trigonal cadmium dihydroxide (Cd(OH)2) (#164) by r2SCAN+rVV10 => layer strain upon isolation from the bulk 0.0 %, layer-to-layer distance in the crystal 4.57 Å, nearest atom-pair distance across the interlayer gap 2.07 Å
ZrSbS4 (C2/m) by r2SCAN+rVV10 => layer strain upon isolation from the bulk 0.0 %, layer-to-layer distance in the crystal 5.87 Å, nearest atom-pair distance across the interlayer gap 3.59 Å